Crystal  Symmetry  Theory  Result
monoclinic Ca$_{5}$Au$_{2}$  C2/c, monoclinic  r2SCAN+D3(BJ)-ATM  unit cell volume (Z = 4) 870.3 Å³
VLi2RbO4  I-42m  MS2  volume of the conventional unit cell 213.7 Å³; number of formula units Z 2
YBaTe2  R-3m  PBEsol  cell volume (hexagonal axes, Z = 3) 403.7 Å³
MoAs2  C2/m  r2SCAN  unit cell volume 203.5 Å³; number of formula units Z 4; volume per atom 16.96 Å³